Task: estimate the DFT-r2SCAN result for the rubidium erbium oxide Rb3ErO3 (C2/m) (remark: 4f moments left out).
Answer: net magnetic moment 0.00 μB/formula unit

Q: What does r²SCAN+rVV10 give for Bi2Hg2TaO4F4 (P21/c)?
A: The net magnetic moment is 0.00 μB/formula unit.

Task: estimate the DFT-PBEsol result for MnFe4Ni intermetallic (Amm2) (remark: another spin order may be lower).
Answer: net magnetic moment 11.35 μB/formula unit

Q: What does r²SCAN+rVV10 give for the potassium sodium oxide KNaO (P4/nmm)?
A: The net magnetic moment is 0.00 μB/formula unit.

Q: What does HSE06+D3(BJ) give for the lanthanum cerium bromide LaCeBr6 (P-6)?
A: The net magnetic moment is 1.00 μB/formula unit.

Q: What does DFT-r2SCAN give for the barium cobalt uranium oxide Ba2CoUO6 (Fm-3m) (remark: other calculations of this phase find no net moment)?
A: The net magnetic moment is 3.0 μB/formula unit.

Task: estimate the DFT-r2SCAN result for Ho2Co15Ni2 intermetallic (R-3m) (remark: 4f moments left out).
Answer: net magnetic moment 26.33 μB/formula unit

Q: What does r²SCAN+U give for NaCaFeF6 (P321)?
A: The net magnetic moment is 5.00 μB/formula unit.

Task: estimate the r²SCAN+rVV10 result for the tin rhenium telluride Sn15ReTe16 (R3m) (remark: the magnetic order is undecided).
Answer: net magnetic moment 1.00 μB/formula unit

Task: estimate the DFT-r2SCAN result for Mg3CoPd2In3 (P-62m).
Answer: net magnetic moment 0.00 μB/formula unit

Task: estimate the SOGGA result for VRuPtAu intermetallic (Pmmm).
Answer: net magnetic moment 0.47 μB/formula unit

Task: estimate the DFT-r2SCAN result for La3Mg7Sn4 intermetallic (C2/m).
Answer: net magnetic moment 0.00 μB/formula unit

Task: estimate the r²SCAN+U result for the copper iron oxide CuFeO3 (R-3).
Answer: net magnetic moment 3.0 μB/formula unit

Task: estimate the DFT-PBE result for MnNi9Ga2 intermetallic (P4/mmm).
Answer: net magnetic moment 5.35 μB/formula unit

Task: estimate the r²SCAN+rVV10 result for Hf2GaGe2Te (Cmcm).
Answer: net magnetic moment 0.00 μB/formula unit

Task: estimate the rev-vdW-DF2 result for Hf3SiC2 (P63/mmc).
Answer: net magnetic moment 0.00 μB/formula unit